Computed values

Compound	Symmetry	Theory	Result
tetragonal intermetallic Mg5In8Sn	I-4	DFT-r2SCAN	energy above the hull (EAH) 101 meV atom⁻¹; E_coh per atom 2.24 eV/atom; DOS at the Fermi level 0.36 per eV per atom; bare Sommerfeld coefficient 11.8 mJ/(mol K²); crystal density 5.42 g/cm^3; ΔE_f with SOC -0.030 eV/atom
cubic intermetallic CaYAuZn	F-43m	DFT-r2SCAN	energy above the hull (EAH) 68 meV atom⁻¹; E_coh per atom 3.36 eV/atom; DOS at the Fermi level 0.58 per eV per atom; bare Sommerfeld coefficient 5.44 mJ/(mol K²); crystal density 7.07 g/cm^3; ΔE_f with SOC -0.598 eV/atom
L12 CrPt3	Pm-3m	DFT-r2SCAN	energy above the hull (EAH) 0.0 meV atom⁻¹; E_coh per atom 5.47 eV/atom; DOS at the Fermi level 1.24 per eV per atom; bare Sommerfeld coefficient 11.72 mJ/(mol K²); crystal density 17.85 g/cm^3; ΔE_f with SOC -0.320 eV/atom
tetragonal intermetallic La5Pd2Au	I4/mcm	DFT-r2SCAN	energy above the hull (EAH) 41 meV atom⁻¹; E_coh per atom 4.54 eV/atom; DOS at the Fermi level 0.90 per eV per atom; bare Sommerfeld coefficient 17.04 mJ/(mol K²); crystal density 8.07 g/cm^3; ΔE_f with SOC -0.636 eV/atom
tetragonal francium iridium germanide FrIrGe	P4/nmm	r²SCAN+rVV10	energy above the hull (EAH) 0.0 meV atom⁻¹; DOS at the Fermi level 0.19 per eV per atom; bare Sommerfeld coefficient 1.38 mJ/(mol K²); crystal density 9.66 g/cm^3; ΔE_f with SOC -0.278 eV/atom
monoclinic intermetallic Ba6AuZn2	C2/m	DFT-r2SCAN	energy above the hull (EAH) 54 meV atom⁻¹; E_coh per atom 2.30 eV/atom; DOS at the Fermi level 0.87 per eV per atom; bare Sommerfeld coefficient 18.36 mJ/(mol K²); crystal density 4.79 g/cm^3; ΔE_f with SOC -0.232 eV/atom
tetragonal strontium ruthenium germanide SrRuGe	P4/nmm	r²SCAN+rVV10	energy above the hull (EAH) 2 meV atom⁻¹; E_coh per atom 4.75 eV/atom; DOS at the Fermi level 0.24 per eV per atom; bare Sommerfeld coefficient 1.71 mJ/(mol K²); crystal density 6.36 g/cm^3
tetragonal intermetallic Mn2FePt9	P4/mmm	DFT-r2SCAN	energy above the hull (EAH) 0.0 meV atom⁻¹; E_coh per atom 5.64 eV/atom; DOS at the Fermi level 0.67 per eV per atom; bare Sommerfeld coefficient 19.0 mJ/(mol K²); crystal density 17.89 g/cm^3; ΔE_f with SOC -0.429 eV/atom
orthorhombic intermetallic SrAuGa	Imm2	DFT-r2SCAN	energy above the hull (EAH) 0.0 meV atom⁻¹; E_coh per atom 3.41 eV/atom; DOS at the Fermi level 0.49 per eV per atom; bare Sommerfeld coefficient 3.51 mJ/(mol K²); crystal density 8.21 g/cm^3; ΔE_f with SOC -0.737 eV/atom
Ni3O4	Fd-3m	r²SCAN+U	energy above the hull (EAH) 51 meV atom⁻¹; DOS at the Fermi level 0.39 per eV per atom; bare Sommerfeld coefficient 6.44 mJ/(mol K²); crystal density 5.84 g/cm^3
hexagonal intermetallic Zr3Pd2In3	P-62m	DFT-r2SCAN	energy above the hull (EAH) 32 meV atom⁻¹; E_coh per atom 4.65 eV/atom; DOS at the Fermi level 0.70 per eV per atom; bare Sommerfeld coefficient 13.20 mJ/(mol K²); crystal density 8.43 g/cm^3
Ca2AuGa12	P4/mmm	DFT-r2SCAN	energy above the hull (EAH) 12 meV atom⁻¹; E_coh per atom 3.10 eV/atom; DOS at the Fermi level 0.17 per eV per atom; bare Sommerfeld coefficient 6.1 mJ/(mol K²); crystal density 6.28 g/cm^3; ΔE_f with SOC -0.327 eV/atom